{"compound": "Ni2NbSn", "space_group": "Fm-3m", "system": "(100) surface, ending in half a plane of NbSn over 2 Ni", "method": "r2SCAN", "shift of the outer Nb atoms toward the vacuum, relative to the slab midplane [Å]": -0.11, "shift of the outer Sn atoms toward the vacuum, relative to the slab midplane [Å]": -0.05}
{"compound": "hexagonal SrIn3(10-10) slab", "space_group": "P6_3/mmc", "system": "Sr termination above In", "method": "r2SCAN", "shift of the outer Sr atoms toward the vacuum, relative to the slab midplane [Å]": -0.30}
{"compound": "tetragonal RhPtIn4(101) slab", "space_group": "P4/mmm", "system": "2 In termination above RhPt", "method": "r2SCAN", "shift of the outer In atoms toward the vacuum, relative to the slab midplane [Å]": -0.09}
{"compound": "monoclinic BaNiIn(001) slab", "space_group": "C2/m", "system": "Ba termination above In", "method": "r2SCAN", "shift of the outer Ba atoms toward the vacuum, relative to the slab midplane [Å]": -0.06}
{"compound": "orthorhombic ZnScInSe3(010) slab", "space_group": "Cmcm", "system": "a half layer of In termination above 2 Se", "method": "r2SCAN+rVV10", "shift of the outer In atoms toward the vacuum, relative to the slab midplane [Å]": -0.25}
{"compound": "Fe2TiSi", "space_group": "Fm-3m", "system": "(110) surface, ending in Fe2TiSi over Fe2TiSi", "method": "r2SCAN", "shift of the outer Fe atoms toward the vacuum, relative to the slab midplane [Å]": -0.09, "shift of the outer Ti atoms toward the vacuum, relative to the slab midplane [Å]": 0.08, "shift of the outer Si atoms toward the vacuum, relative to the slab midplane [Å]": -0.02}
{"compound": "monoclinic AgVP2O7(001) slab", "space_group": "P2_1/c", "system": "2 O termination above P2O, 2 O and O", "method": "r2SCAN+U", "shift of the outer O atoms toward the vacuum, relative to the slab midplane [Å]": -0.05}
{"compound": "tetragonal Sr2HfGeO6(110) slab", "space_group": "P4/mmm", "system": "a half layer of O termination above Sr2HfGeO2", "method": "r2SCAN", "shift of the outer O atoms toward the vacuum, relative to the slab midplane [Å]": -0.34}
{"compound": "TiRu3O8", "space_group": "Immm", "system": "(010) surface, ending in O over O and TiRu3O4", "method": "r2SCAN", "shift of the outer O atoms toward the vacuum, relative to the slab midplane [Å]": -0.06}
{"compound": "Ru2CrGe", "space_group": "Fm-3m", "system": "(110) surface, ending in Ru2CrGe over Ru2CrGe", "method": "r2SCAN", "shift of the outer Ru atoms toward the vacuum, relative to the slab midplane [Å]": -0.11, "shift of the outer Ge atoms toward the vacuum, relative to the slab midplane [Å]": 0.09, "shift of the outer Cr atoms toward the vacuum, relative to the slab midplane [Å]": 0.00}
{"compound": "tetragonal Ta3Pd2(103) slab", "space_group": "I4/mmm", "system": "a half layer of Ta termination above Ta and Pd", "method": "r2SCAN", "shift of the outer Ta atoms toward the vacuum, relative to the slab midplane [Å]": -0.25}
{"compound": "monoclinic HfTi5C5(010) slab", "space_group": "C2/m", "system": "HfTi5C5 termination above HfTi5C5", "method": "r2SCAN", "shift of the outer Ti atoms toward the vacuum, relative to the slab midplane [Å]": -0.10, "shift of the outer Hf atoms toward the vacuum, relative to the slab midplane [Å]": -0.02}
{"compound": "BaRh2(P2O7)2", "space_group": "P-1", "system": "(001) surface, ending in O over O", "method": "r2SCAN", "shift of the outer O atoms toward the vacuum, relative to the slab midplane [Å]": -0.06}
{"compound": "Th2FeB10", "space_group": "Pbam", "system": "(201) surface, ending in 2 B over B", "method": "r2SCAN", "shift of the outer B atoms toward the vacuum, relative to the slab midplane [Å]": -0.15}
{"compound": "InAl4Sb5", "space_group": "Imm2", "system": "(110) surface, ending in half a plane of In over Sb", "method": "r2SCAN+rVV10", "shift of the outer In atoms toward the vacuum, relative to the slab midplane [Å]": -0.83}
{"compound": "Na3HoCl6", "space_group": "P21/c", "system": "(10-1) surface, ending in Cl over Cl and Cl", "method": "r2SCAN+rVV10", "shift of the outer Cl atoms toward the vacuum, relative to the slab midplane [Å]": 0.09}
{"compound": "orthorhombic Y6RhTe2(101) slab", "space_group": "Pnma", "system": "Y termination above 2 Y", "method": "r2SCAN+rVV10", "shift of the outer Y atoms toward the vacuum, relative to the slab midplane [Å]": -0.09}
{"compound": "orthorhombic Cu2GaF6(100) slab", "space_group": "Pnnm", "system": "2 F termination above F", "method": "r2SCAN", "shift of the outer F atoms toward the vacuum, relative to the slab midplane [Å]": -0.37}
{"compound": "BaUTiO6", "space_group": "P21/c", "system": "(011) surface, ending in Ba over O, O and TiO", "method": "r2SCAN", "shift of the outer Ba atoms toward the vacuum, relative to the slab midplane [Å]": -0.49}
{"compound": "monoclinic Ag(NH3)Br(100) slab", "space_group": "P2_1/m", "system": "Br termination above 2 H", "method": "r2SCAN+rVV10", "shift of the outer Br atoms toward the vacuum, relative to the slab midplane [Å]": -0.05}
{"compound": "Tl2AlF5", "space_group": "Cmcm", "system": "(110) surface, ending in half a plane of Tl over 2 F", "method": "r2SCAN", "shift of the outer Tl atoms toward the vacuum, relative to the slab midplane [Å]": -0.25}
{"compound": "triclinic BiZn2VO6(010) slab", "space_group": "P-1", "system": "ZnO termination above O", "method": "r2SCAN", "shift of the outer O atoms toward the vacuum, relative to the slab midplane [Å]": -0.12, "shift of the outer Zn atoms toward the vacuum, relative to the slab midplane [Å]": -0.97}
{"compound": "monoclinic ordered Bi2Se0.5S2.5(201) slab", "space_group": "C2/m", "system": "a half layer of Se termination above S", "method": "r2SCAN+rVV10", "shift of the outer Se atoms toward the vacuum, relative to the slab midplane [Å]": 0.01}
{"compound": "monoclinic Ca2Mg2As3(100) slab", "space_group": "C2/m", "system": "Ca termination above As", "method": "r2SCAN", "shift of the outer Ca atoms toward the vacuum, relative to the slab midplane [Å]": -0.38}